Ta2V3Ni in R-3m was studied in r²SCAN, where its shear modulus equals 88.9 GPa, its Young's modulus equals 235 GPa, its Poisson ratio equals 0.32, its density equals 11.1 g/cm³, its hydrostatic bulk modulus equals 216 GPa and its universal anisotropy index equals 0.08.

Within r2SCAN with HSE06 band edges, N_O in monoclinic Ga₂BaSi₂O₈ in #15 (8f site at (0.14, 0.12, 0.73)) is found to have an emission width at 300 K (hole capture at charge -1) of 0.75 eV.

monoclinic Li₂K₂P₂O₇ in #15 was studied in r²SCAN, where its energy above hull equals 0.0 meV/atom, its cohesive energy equals 4.94 eV/atom and its density equals 2.60 g/cm³.

Within r²SCAN, cubic Cu₃SbSe₄ in #215 (at T = 300 K) is found to have a frequency below which heat is carried (50%) of 33 cm-1 and a frequency below which heat is carried (90%) of 87 cm-1.

monoclinic AgCm₂Cl₈ in #12 was studied in r2SCAN+rVV10, where its hole mass (along b) equals 2.6 m_e and its hole mass (at 14° from c) equals 9.4 m_e.

When unstrained GeO2 (hexagonal, quartz type, P3121) is measured, the band gap is 6.6 eV. quartz-type germania (uniaxial strain ε = -1.6% along [11̄00]) was studied in HSE, where its computed band gap equals 5.48 eV.

tetragonal GaAuGeSe₄ in #82 was studied in MACE-MPA-0 (machine-learned potential), where its volume equals 25.9 Å³ per atom.

Within r²SCAN, tetragonal PdNiFe₂N in #123 is found to have a magnetisation of 1.37 T and a spin polarisation at Fermi level of -73 %.

monoclinic YSbS₃ in #11 was studied in HSE, where its computed band gap equals 1.38 eV.

Within r²SCAN, Au3In3Sb in R-3 is found to have a volume of 24.6 Å³ per atom.

trigonal ZnCu₆Sc₂ in #164 was studied in r²SCAN, where its reflectance (450 nm) equals 47 %, its reflectance (550 nm) equals 57 %, its reflectance (633 nm) equals 68 % and its reflectance (650 nm) equals 70 %.

Within r2SCAN+rVV10, triclinic InHg₂TlBr₄ in #1 is found to have a hole mass (at 6° from the normal to the bc plane) of 0.43 m_e, a hole mass (at 19° from [01−1]) of 1.3 m_e and a hole mass (at 22° from [011]) of 3.3 m_e.

Free carriers (electrons) in cubic bismuth platinate (Bi₂Pt₂O₇) in #227 was studied in HSE06 + SOC, where its Seebeck coefficient at 900 K (doping 1e+18 per cm³) equals -843 μV/K, its Seebeck coefficient at 900 K (doping 1e+19 per cm³) equals -644 μV/K, its Seebeck coefficient at 900 K (doping 1e+20 per cm³) equals -446 μV/K and its Seebeck coefficient at 900 K (doping 1e+21 per cm³) equals -247 μV/K.

rhombohedral NiSO₃·6H₂O in #146 was studied in HSE, where its sizes of the largest moments within atomic spheres (Ni) equals 1.76 μB.

Within r²SCAN, tetragonal AlPdZr₄ in #97 is found to have a states at the Fermi level of 1.05 per eV per atom.

orthorhombic Bi₄Te₃S₃ in #31 was studied in PET-OMAD-S+D3(BJ) (machine-learned potential) (remark: doubtful: it relaxed to a cell whose proportions differ from the given one's by over 8%), where its shear modulus (Hill average) equals 15.05 GPa, its Young's modulus (Hill average) equals 39.17 GPa, its highest zone-centre vibration of the computed cell equals 255.0 cm⁻¹, its energy of mixing from Bi2S3 and Bi2Te3 in the Pnma structure equals 69.54 meV/atom, its Poisson's ratio (Hill average) equals 0.302 and its longitudinal speed of sound in a polycrystal equals 2.594 km/s.

MgScCu2 in P4/mmm was studied in vdW-DF3-opt2, where its formation energy equals -0.21 eV per atom.

Within HSE, monoclinic AlGa₃In₃As₇ in #8 is found to have a computed widest gap near the Fermi level of 0.940 eV and a computed gap between filled and empty levels of 0.940 eV.

Within r2SCAN+rVV10, triclinic Au₂BaSiSe₃S in #1 is found to have a shear modulus of 11.2 GPa, a Young's modulus of 30.3 GPa, a Poisson ratio of 0.36, a density of 6.55 g/cm³, a hydrostatic bulk modulus of 33.1 GPa and a universal anisotropy index of 2.3.

Within r²SCAN, tetragonal iron trialuminide (FeAl₃) in #136 (at T = 600 K) is found to have a frequency below which heat is carried in 100 nm grains (50%) of 101 cm-1 and a frequency below which heat is carried in 100 nm grains (90%) of 261 cm-1.

Within SOGGA, monoclinic BiAlGaSb in #9 (+4.5% shear deformation between [001] and [010]) is found to have an energy relative to the unstrained cell of 5.191 meV/atom and a shear stress of 1.250 GPa.

Within r²SCAN, monoclinic Pd₂₁IrGe₈Te₆ in #8 is found to have a volume of 17.6 Å³ per atom.

hexagonal Al₂Pd₃Y in #191 was studied in r²SCAN, where its daylight through a 10 nm film equals 40 %, its width of hyperbolic range equals 0.00 eV and its mean interband ε2 from 800 to 2500 nm equals 27.

Within r2SCAN+rVV10, Pm-3n V3Ge(100) on P21/m TiS3(001) (remark: this method failed a lab check: work of separation) is found to have a work of separation of 2.80 J/m².